Calculated properties

| Compound | Space group | Functional | Result |
|---|---|---|---|
| MoZr2TiN2 | Amm2 | DFT (PBEsol) | cell volume V (Z = 2) 165.2 Å³ |
| HfZrCSe | P-6m2 | r2SCAN meta-GGA | cell volume V 129.4 Å³; number of formula units Z 2 |
| AgCd2AlTe4 | I-42m | r²SCAN+rVV10 | cell volume V (Z = 2) 517.9 Å³; volume per atom 32.37 Å³ |
| KInS2 | I-42d | HSEsol | cell volume V 450.9 Å³; number of formula units Z 4 |
| YRu3Al2 | P6/mmm | MACE-MPA-0 (machine-learned potential) | cell volume V (Z = 1) 100.9 Å³ |
| NiPt2 | Fm-3m | MACE-MPA-0 (machine-learned potential) | cell volume V 192.3 Å³; number of atoms in the cell 12 |
| Laves phase CsBi2 | - | rVV10 | cell volume V (24 atoms) 951.4 Å³ |
| Pb2TaTiO6 | Fm-3m | MACE-MPA-0 (machine-learned potential) | cell volume V 530.5 Å³; number of atoms in the cell 40 |